| crystal | space group | theory | remark | result |
|---|---|---|---|---|
| C2As2F12N2Te4 | P21/c | LDA | doubtful | electron effective mass m* 2.98 m₀ |
| ScTaO4 | P21/c | r2SCAN | - | cell volume per atom 12 Å³/atom |